DFT results

* NbFeAl (#74): DFT-r2SCAN EFG V_zz (Nb) 0.97 ×10²¹ V/m², electric field gradient asymmetry η at the niobium nucleus 0.67, magnitude of C_Q(Nb) 7.47 MHz, position of the highest-frequency peak in the niobium NQR spectrum 1.20 MHz, EFG V_zz (Fe) -1.95 ×10²¹ V/m², electric field gradient asymmetry η at the iron nucleus 0.35
* Rb3YNp2Se6 (C2/m): r2SCAN+rVV10 E above hull 1 meV per atom, E_coh per atom 4.62 eV atom⁻¹, volumetric mass density 5.69 g/cc
* MgAu5Ge (#123): DFT-r2SCAN real dielectric function ε_1(633 nm) -15, ε″(633 nm) 11
* ZnSn2O5 (#63), oxygen vacancy defect (Vac(O)), crystallographic site 8f, atomic coordinates (0, 0.05, 0.11): r2SCAN with HSE06 band edges number of unpaired electrons (q = +2) 0.00, number of unpaired electrons (q = +1) 1, number of unpaired electrons (q = 0) 0.00
* Ge7Si9 (#1): r2SCAN shifted to the HSE06 gap refractive index at 589 nm nearly normal to the bc plane 4.09, refractive index at 589 nm at 26° to the c axis 4.10, refractive index at 589 nm in a direction 27° from the b axis 4.11
* orthorhombic FeSi2, (001) surface, terminated by 2 Si, with 2 Fe beneath, from the bulk band edges: DFT-HSE06 surface electron affinity (EA) 3.41 eV
* ZrTa2Pd9 (#139): DFT-r2SCAN nearest-neighbour bond length d(Ta–Pd) 2.75 Å, shortest Pd–Pd bond length 2.77 Å, nearest-neighbour bond length d(Zr–Pd) 2.77 Å
* BaIrZn2In (#123): DFT-r2SCAN resistivity–mean free path product along the worst axis 35.4 ×10⁻¹⁶ Ω m²
* In5GaSb6 (P3m1), at 2 GPa: DFT-r2SCAN mean atomic volume 32.8 Å³/atom
* YAgMgF6 (#102): DFT-r2SCAN formation energy from the elements -3.44 eV atom⁻¹
* YTaN2 (#166): r2SCAN+SOC DOS near E_F (about ±0.2 eV) 0.320 states/eV per atom, average Fermi velocity 6.194 10⁵ m/s
* MgSO4·H2O (C2/c), electrons: r2SCAN + spin-orbit coupling thermopower S with 1e+18 carriers/cm³ at room temperature -406 μV/K, thermopower S with 1e+19 carriers/cm³ at room temperature -215 μV/K, thermopower S with 1e+20 carriers/cm³ at room temperature -70 μV/K
* C30H24N10O2 (#2): DFT-HSE06 calculated min. direct gap 2.98 eV, calculated energy gap including spin-orbit interaction 2.96 eV
* HfZr3S8 (#166), electrons as charge carriers: HSE06 + spin-orbit coupling maximum S²σ/τ at room temperature 13 ×10¹⁰ W/(m K² s), maximum S²σ/τ at 600 K 38 ×10¹⁰ W/(m K² s), maximum S²σ/τ at 900 K 67 ×10¹⁰ W/(m K² s)
* ZrRuFeSn (#131): MS0 (remark: doubtful: it includes the strain energy of another functional's geometry) energy relative to the ordered F-43m structure 18.91 meV per atom
* HfTi2NiPd3As4 (#6): DFT-r2SCAN EFG V_zz (Hf) -6.43 ×10²¹ V/m², electric field gradient asymmetry η at the hafnium nucleus 0.20, magnitude of C_Q(Hf) 524 MHz, position of the highest-frequency peak in the hafnium NQR spectrum 112 MHz, EFG V_zz (Ni) 3.43 ×10²¹ V/m², electric field gradient asymmetry η at the nickel nucleus 0.15
* Li4GeIrO6 (#5): DFT-HSE06 calculated min. direct gap 1.60 eV
* Sc2HfSe6 (#162): r2SCAN+rVV10 width of the transparency window above the lowest plasmon 0.00 eV, width of the energy window where the principal components of Re ε differ in sign 0.00 eV, chroma 18, CIE 1976 lightness (L*) 53, CIE a* -1, b* value -18
* Zr2CoSi (P21/m), no spin: DFT-r2SCAN formation energy from the elements -0.61 eV atom⁻¹
* Ag2MgGeSe4 (I-4), holes: HSE06 + spin-orbit coupling thermopower S with 1e+18 carriers/cm³ at room temperature 491 μV/K, thermopower S with 1e+19 carriers/cm³ at room temperature 301 μV/K, thermopower S with 1e+20 carriers/cm³ at room temperature 154 μV/K, thermopower S with 1e+21 carriers/cm³ at room temperature 74 μV/K
* Zr4GaSnN2 (P-6m2): DFT-r2SCAN elastic constant C11 255 GPa, elastic constant C12 87.0 GPa, elastic constant C13 108 GPa, elastic constant C33 255 GPa, elastic constant C44 102 GPa
* Zr3GeO8 (I-42m), O 1s core level: DFT-HSE06 BE relative to the VBM 526.66 eV
* SrAu2SnS4 (#23), electrons as charge carriers: HSE06 + spin-orbit coupling thermopower S with 1e+18 carriers/cm³ at room temperature -378 μV/K, thermopower S with 1e+19 carriers/cm³ at room temperature -189 μV/K, thermopower S with 1e+20 carriers/cm³ at room temperature -57 μV/K
* FrLiMgTeSe (C2221): DFT-PBEsol bulk modulus B_0 21 GPa
* Cmcm SnSe(010) grown on Fd-3m Si(100): r2SCAN+rVV10 shortest interatomic distance across the interface 2.35 Å, interface dipole barrier -0.910 eV
* LaIr4Ge6 (#121): DFT-HSE06 calculated band gap 0.00 eV
* LaNi4As3 (#123): DFT-r2SCAN interband imaginary permittivity ε″ at 3 eV 8.8, interband imaginary permittivity ε″ at 5 eV 8.3
* Y3ScO4Br4 (#38): r2SCAN+rVV10 nearest-neighbour bond length d(Sc–O) 2.05 Å, nearest-neighbour bond length d(Y–O) 2.20 Å, nearest-neighbour bond length d(Y–Br) 3.10 Å
* TeCl4 (C2/c): BLYP (remark: it relaxed far from the starting structure) formation energy from the elements -0.62 eV atom⁻¹; vs measured: formation enthalpy = -324 kJ/mol (monoclinic)
* RbPuBr3 (#62): r2SCAN+U EFG V_zz (Rb) 2.27 ×10²¹ V/m², electric field gradient asymmetry η at the rubidium nucleus 0.89, magnitude of C_Q(Rb) 7.32 MHz, position of the highest-frequency peak in the rubidium NQR spectrum 4.12 MHz
* Ce2Rh6H (#225): DFT-r2SCAN 5d-projected electron count per Ce site in the occupied bands 2.6, occupied Ce 5d band center relative to the Fermi level -3.07 eV, 4f-projected electron count per Ce site in the occupied bands 1.0, occupied Ce 4f band center relative to the Fermi level -1.70 eV, 4d-projected electron count per Rh site in the occupied bands 8.2, occupied Rh 4d band center relative to the Fermi level -2.54 eV
* cotunnite-type MnF2 (Pnma): r2SCAN+U bulk modulus B_0 85 GPa; vs measured: MnF2 (rutile, P42/mnm): bulk modulus = 88.3 GPa (single crystal, 293 K, from measured elastic constants, ultrasonic light diffraction)